DFT results

tetragonal Cs₂MnF₅ (No. 123)
functional: r2SCAN+U
cell volume (Z = 1): 173.8 Å³

tetragonal KN₃
functional: r²SCAN
volume of the unit cell: 261.1 Å³
number of formula units Z: 4

tetragonal ZnCN₂ (No. 122)
functional: HSE06
volume of the unit cell: 430.1 Å³
number of atoms in the cell: 32

trigonal BaSrO₂ (No. 164)
functional: rigid-ion Morse (force field)
unit cell volume: 151.5 Å³
number of atoms in the cell: 8
volume per atom: 18.94 Å³

Gd2S3-type Y₂O₃ (No. 62)
functional: HSE06
volume of the unit cell: 254.2 Å³
number of formula units Z: 4

monoclinic Cu₂SiTeS₂ (No. 9)
functional: r²SCAN
volume of the unit cell: 479.7 Å³
number of atoms in the cell: 24

Y3InGaN5 (R3m)
functional: SevenNet-l3i5 (machine-learned potential)
unit cell volume (hexagonal axes): 402.7 Å³
number of atoms in the cell: 30
volume per atom: 13.42 Å³

monoclinic Ti₃GeO₈ (No. 8)
functional: rigid-ion Morse (force field)
unit cell volume (Z = 2): 266.4 Å³
volume per atom: 11.10 Å³

tetragonal Ca₂Co₄Ge₃P (No. 99)
functional: r2SCAN+rVV10
unit cell volume (Z = 1): 153.2 Å³

trigonal ZrTiS₄ (No. 164)
functional: LDA
conventional cell volume: 114.2 Å³
number of formula units Z: 1
volume per atom: 19.03 Å³

triclinic K₂AgNp₂Se₆ (No. 2)
functional: r2SCAN+rVV10
conventional cell volume (11 atoms): 335.7 Å³
volume per atom: 30.52 Å³

tetragonal SnPbSe₂ (No. 123)
functional: PW91
volume of the conventional unit cell (Z = 1): 115.5 Å³

cubic AgGaTe₂ (No. 216)
functional: r²SCAN
unit cell volume (64 atoms): 2000 Å³

rhombohedral MgLaPtAu (No. 160)
functional: BEEF-vdW
unit cell volume (hexagonal axes): 278.0 Å³
number of atoms in the cell: 12

monoclinic Lu₃ScTe₆ (No. 12)
functional: r2SCAN+rVV10
unit cell volume: 1279 Å³
number of formula units Z: 4

hexagonal Pt (No. 194)
functional: r²SCAN
unit cell volume (4 atoms): 61.35 Å³
volume per atom: 15.34 Å³